DFT results

compound, space group, expt., theory, result
Mn3Ge, P6_3/mmc, "Mn3Ge (phase not stated): Sommerfeld coefficient = 22.48 mJ/(mol K²) (single crystal, fit over 2-15 K, low-temperature specific heat)", PBEsol+DMFT, Sommerfeld parameter γ 76.80 mJ/(mol K²)
BaSrSb3, Pnna, -, r2SCAN+rVV10, E_above_hull 38 meV per atom; cohesive energy per atom 3.49 eV per atom; density of states at the Fermi level 0.30 per eV per atom; bare Sommerfeld coefficient 3.55 mJ/(mol K²); D_calc 5.65 g/cm3; ΔHf (incl. SOC) -0.979 eV per atom
YPt4CuAl2, R-3m, -, r2SCAN, E_above_hull 92 meV per atom; cohesive energy per atom 5.69 eV per atom; density of states at the Fermi level 0.42 per eV per atom; bare Sommerfeld coefficient 8.00 mJ/(mol K²); D_calc 12.39 g/cm3; ΔHf (incl. SOC) -0.922 eV per atom
OsRu3Se8, R-3, -, r2SCAN, average linear CTE at 300 K 7.280 10⁻⁶/K; Grüneisen parameter at 300 K 1.581; molar heat capacity at constant pressure and 300 K 277.9 J/(mol K); S(298.15 K) 328.4 J/(mol K)